First-principles data

Compound & Space group & System & Theory & Remark & Result & experiment \\
\hline
Pd$_{2}$Cu$_{3}$Zn$_{3}$ & Pmmm & - & r2SCAN & - & Re ε$_{r}$ at 633 nm wavelength -11; ε″(633 nm) 12 & - \\
Bi2O3 & P-421c & -0.5% biaxial strain in the (001) plane & SCAN & - & average electron effective mass 0.32 mₑ & - \\
V$_{2}$WMoSi$_{4}$ & Pmm2 & - & TPSS & - & formation enthalpy -0.27 eV atom⁻¹ & - \\
Sc6Si2BiSe3 & C2/m & - & r2SCAN & - & Sc 3d PDOS at E$_{F}$ (states/eV/Sc atom) 0.38; Si 3p PDOS at E$_{F}$ (states/eV/Si atom) 0.081; Bi 6s PDOS at E$_{F}$ (states/eV/Bi atom) 0.001; Bi 6p PDOS at E$_{F}$ (states/eV/Bi atom) 0.11; Se 4p PDOS at E$_{F}$ (states/eV/Se atom) 0.044 & - \\
glassy Ge$_{5}$Se$_{50}$Te$_{45}$ & - & - & r²SCAN+rVV10 & a learned potential made the glass & mass density ρ$_{m}$ 5.02 g cm⁻³ & - \\
BaPt$_{2}$Si$_{4}$ & I4/mmm & - & r2SCAN & - & mean atomic volume 21.3 A^3/atom & - \\
C$_{8}$H$_{21}$O$_{4}$PS & P$\bar{1}$ & - & HSE06 & - & computed band gap 7.13 eV & - \\
FeCo$_{5}$ & Cmmm & - & r2SCAN & - & spectral width of the indefinite-permittivity range 0.00 eV; average interband ε₂ between 800 and 2500 nm 30 & - \\
VCr$_{4}$Ga & C2/m & - & r2SCAN & - & average Bader volume of V 11.9 Å^3; average Bader volume of Cr 13.1 Å^3; average Bader volume of Ga 16.1 Å^3 & - \\
La$_{2}$InSi$_{2}$ & Immm & - & LDA & - & DOS within ~0.2 eV of E$_{F}$ 0.617 states/eV per atom & - \\
FeRuP & Pnma & - & r2SCAN & - & largest local moment 2.99 Bohr magnetons; spontaneous magnetization 0.90 T; modulus of the electron spin polarization P(E$_{F}$) 39 %; magnetic energy difference ΔE = E$_{other}$ − E$_{FM}$ (lowest-energy other order) 59.9 meV per magnetic atom & - \\
CsNp2O7 & Pm & - & r²SCAN+U & - & n(Cs 5p) per atom summed over filled states 5.9; occupied Cs 5p band center relative to the valence band maximum -6.01 eV; n(Np 6d) per atom summed over filled states 1.6; occupied Np 6d band center relative to the valence band maximum -3.34 eV; n(Np 5f) per atom summed over filled states 3.6; occupied Np 5f band center relative to the valence band maximum -1.84 eV & - \\
CoPd3 & Imm2 & - & r²SCAN with spin–orbit coupling & - & magnetic anisotropy constant K 0.54 MJ/m³; magnetic anisotropy energy (MAE) 0.19 meV per magnetic atom; κ (magnetic hardness) 1.31; upper limit of the energy product 79 kJ/m³; magnetization due to electron spin 0.63 T & Co0.25Pd0.75 (alloy, Fm-3m): magnetic anisotropy constant = 0.07 MJ/m³ (perpendicular film anisotropy Ku = MsHk/2, 50 nm sputtered film on MgO seed, nominal composition, approximate); CoPd3 (phase not stated): saturation moment per atom = 0.84 μB \\
monoclinic HfO2 & P21/c & Ca on Hf's site next to interstitial Li & HSE06 & the host may rearrange around Ca_Hf–Li_i(+1) & net spin magnetic moment m$_{s}$ at defect charge +1 0 Bohr magnetons & - \\
Lu$_{7}$YO$_{12}$ & I2$_{1}$2$_{1}$2$_{1}$ & temperature: 600 K & r2SCAN & - & a-axis phonon thermal conductivity κ$_{ph}$ 5.6 W/m·K; κ$_{ph}$ ∥ b 5.8 W/m·K; lattice part of the thermal conductivity along c 5.6 W/m·K & - \\
glassy (La$_{2}$O$_{3}$)$_{0.066}$(Nb$_{2}$O$_{5}$)$_{0.035}$(B$_{2}$O$_{3}$)$_{0.194}$(SiO$_{2}$)$_{0.081}$(MgO)$_{0.624}$ & - & - & r²SCAN+rVV10 & a learned potential made the glass & phonon heat capacity C$_{v}$(100 K) in the harmonic approximation 0.250 J g⁻¹ K⁻¹; phonon heat capacity C$_{v}$(150 K) in the harmonic approximation 0.396 J g⁻¹ K⁻¹; phonon heat capacity C$_{v}$(200 K) in the harmonic approximation 0.512 J g⁻¹ K⁻¹; phonon heat capacity C$_{v}$(250 K) in the harmonic approximation 0.602 J g⁻¹ K⁻¹; phonon heat capacity C$_{v}$(300 K) in the harmonic approximation 0.673 J g⁻¹ K⁻¹; phonon heat capacity C$_{v}$(400 K) in the harmonic approximation 0.773 J g⁻¹ K⁻¹ & - \\
Cs$_{2}$TlScBr$_{6}$ & R$\bar{3}$ & - & r²SCAN+rVV10 & - & electron DOS effective mass 4.9 mₑ; CB effective density of states at 300 K 2.7e+20 cm^-3; energy separation to the next conduction band 0.02 eV; effective mass (holes) 1.5 mₑ; m$_{dh}$* 2.7 mₑ; effective valence band density of states (300 K) 1.1e+20 cm^-3 & - \\
Ag$_{3}$Cu$_{6}$Cd$_{3}$SnAs$_{3}$S$_{13}$ & R3 & temperature: 300 & Boltzmann equation in PET-MAD, on a structure that the potential relaxed and DFT didn't & - & average phonon linewidth-to-frequency ratio at 300 K from the Boltzmann transport equation with a machine-learned interatomic potential 13.86 % & - \\
Ca3YMg4 & P4/mmm & - & r2SCAN & - & bare intraband plasma frequency ħω_p 4.39 eV; minimum principal-axis bare plasma energy ħω_p,min 3.93 eV; lowest plasmon energy ħω_pl 10.20 eV; plasmonic quality factor −ε$_{1}$/ε$_{2}$ at 633 nm 0.59; solar absorptance of an opaque sample 35 %; visible light transmittance of a 10 nm film 41 % & - \\
ErAuAl & Pnma & (101) surface, ending in ErAu over Er & r2SCAN & - & outward shift δz of outer Au atoms with respect to mid-slab -0.32 Å; outward shift δz of outer Er atoms with respect to mid-slab -0.14 Å & - \\
FeNiRh$_{4}$Ga$_{2}$ & P4/mmm & - & r2SCAN & - & colour parameter L* 81; a* -1; color parameter b* 0.00; CIELAB chroma C* 1 & - \\
Ca3Cu2O4Br2 & I4/mmm & - & r²SCAN+rVV10 & - & one-dimensional rms displacement of Ca atoms at 298 K 0.089 Å; one-dimensional rms displacement of Cu atoms at 298 K 0.076 Å; one-dimensional rms displacement of O atoms at 298 K 0.092 Å; one-dimensional rms displacement of Br atoms at 298 K 0.106 Å & - \\
monoclinic zirconia & P2$_{1}$/c & (Al$_{Zr}$–Va$_{O}$) defect complex & HSE06 & at or just beyond a band edge in HSE06 & ε(−/2−) − E$_{v}$ 5.25 eV; E$_{c}$ − ε(−/2−) -0.04 eV & - \\
CaAu$_{8}$Ga$_{2}$ & C2/m & - & r2SCAN & - & ε″ (interband, 3 eV) 6.8; ε″ (interband, 5 eV) 5.4 & - \\